DFT results

- UFe4Al8 (No. 139): PBEsol 300 K current-weighted mean free path of conduction electrons 5.5 nm, current spin polarization (majority spin positive) -46 %
- tetragonal Mg2CoH5, mobile holes (h⁺): HSE06 + SOC peak thermoelectric power factor per relaxation time at 300 K 6.6 ×10¹⁰ W/(m K² s), peak thermoelectric power factor per relaxation time at 600 K 18 ×10¹⁰ W/(m K² s), peak thermoelectric power factor per relaxation time at 900 K 30 ×10¹⁰ W/(m K² s)
- Ti12NiGa3 (No. 47): r2SCAN mean atomic volume 15.8 Å³ per atom
- Mg6CrO8 (No. 225): r2SCAN+U energy above hull (E_hull) 26 meV/atom, crystallographic density D_x 3.68 g/cc
- half-Heusler HfPtGe: HSE06 lowest Γ-point phonon frequency excluding acoustic modes (imaginary reported as negative) 175.1 1/cm
- CdC12N2H10Br2 (No. 2): r2SCAN+rVV10 average Bader charge of N -1.33 e, average Bader charge of H 0.08 e, average Bader charge of Cd 1.15 e, average Bader charge of C 0.16 e, average Bader charge of Br -0.63 e
- Bi2Se3 on phosphorene: HSE06 with r2SCAN's spin-orbit shift (remark: unreliable, as it has next to no gap) computed band gap of phosphorene 1.55 eV
- hexagonal BN(0001) on a tetragonal KGa3(110) substrate: r2SCAN+rVV10 W_sep 0.258 J/m^2, shortest nearest-neighbour distance across the interface 2.99 Å, interface dipole potential -0.0649 eV
- Si5CGe4 (No. 119): GFN1-xTB (tight binding) c33 138.7 GPa, c44 53.45 GPa, Poisson's ratio (Hill) 0.291, calculated Vickers hardness (empirical relation) 6.959 GPa, longitudinal sound velocity v_l (polycrystalline) 6.538 km s⁻¹, shear sound speed (polycrystalline) 3.551 km s⁻¹
- BaGa4O7 (No. 31), mobile holes (h⁺): HSE06 + SOC peak thermoelectric power factor per relaxation time at 300 K 7.3 ×10¹⁰ W/(m K² s), peak thermoelectric power factor per relaxation time at 600 K 9.8 ×10¹⁰ W/(m K² s), peak thermoelectric power factor per relaxation time at 900 K 10 ×10¹⁰ W/(m K² s)
- MgScIrSn (F-43m): r2SCAN lowest Γ-point phonon frequency excluding acoustic modes (imaginary reported as negative) 118.0 1/cm, average lattice thermal conductivity at 300 K 4.308 W/m-K, mean phonon thermal conductivity κ_ph at 300 K, excluding phonon-isotope scattering 4.343 W/m-K
- AgMg2GaTe4 (No. 121): r2SCAN+rVV10 V_zz(Ag) 3.09 ×10²¹ V/m², silver electric field gradient (EFG) asymmetry parameter 0.00, V_zz(Mg) 0.00 ×10²¹ V/m², V_zz(Ga) -0.112 ×10²¹ V/m², gallium electric field gradient (EFG) asymmetry parameter 0.00, modulus of the gallium nuclear quadrupole coupling e²Qq/h 0.461 MHz
- TiMoGe4 (No. 12): r2SCAN V_zz(Ti) -1.47 ×10²¹ V/m², titanium electric field gradient (EFG) asymmetry parameter 0.46, modulus of the titanium nuclear quadrupole coupling e²Qq/h 8.77 MHz, highest Ti NQR frequency 1.84 MHz, V_zz(Mo) -1.94 ×10²¹ V/m², molybdenum electric field gradient (EFG) asymmetry parameter 0.34
- tetragonal TiAl3(001) on a cubic SrO(100) substrate, lattice match 2: r2SCAN+rVV10 (remark: this method failed a lab check: work of separation) W_sep 1.46 J/m^2
- ordered Zr0.5Ti0.5PdCuIn (No. 115): r2SCAN computed energy band gap 0.00 eV
- As3Se2 (No. 166): r2SCAN+rVV10 K_0 42 GPa